{"formula": "MoxW1−xTe2 (x = 0.25)/HfSSe vdW heterojunction", "xc": "HSE06 with r2SCAN's spin-orbit shift", "remark": "unreliable, as it has next to no gap", "computed band gap of HfSSe [eV]": 1.411, "computed band gap of Mo0.25W0.75Te2 [eV]": 1.223}
{"formula": "ZrSeS/PtS2 vdW heterojunction", "xc": "HSE06 with r2SCAN's spin-orbit shift", "computed band gap of PtS2 [eV]": 2.62, "computed band gap of ZrSeS [eV]": 1.38}
{"formula": "PtTeS/SnS2 vdW heterojunction", "xc": "HSE06 with r2SCAN's spin-orbit shift", "computed band gap of SnS2 [eV]": 2.457, "computed band gap of PtTeS [eV]": 1.230}
{"formula": "PbI2/PtSSe vdW heterojunction", "xc": "HSE06 with r2SCAN's spin-orbit shift", "computed band gap of PtSSe [eV]": 2.11, "computed band gap of PbI2 [eV]": 2.54}